- single-layer TiS3/Pb (111) interface: r²SCAN+rVV10 unrelaxed work of separation 0.500 J/m², spacing 3.228 Å, work function of the contact 3.810 eV, change of vacuum level on adding the sheet 1.131 eV